When Na2ZrSn3Se6 (C2/m) is calculated with r²SCAN+rVV10, the mean net atomic charge of Na from Bader analysis is 0.85 e, the mean net atomic charge of Zr from Bader analysis is 2.00 e, the mean net atomic charge of Sn from Bader analysis is 0.98 e and the mean net atomic charge of Se from Bader analysis is -1.11 e. We ran r2SCAN on YAu4Ga (P2/m) and found that its L* (CIELAB colour) is 86, its a* is -1, its CIELAB b* is 8 and its chroma (C*_ab) is 8. We ran r2SCAN on Zr3CoIr2Al3 (P-62m) and found that its DOS(E_F) is 0.44 per eV per atom. We ran r²SCAN+U on YFe2CmO6 (Pmc2_1) and found that its energy above the ground-state hull is 3 meV atom⁻¹, its ρ is 7.80 g/cm3, its total magnetic moment is 0.00 μB per formula unit and its formation enthalpy with spin-orbit coupling is -2.784 eV/atom.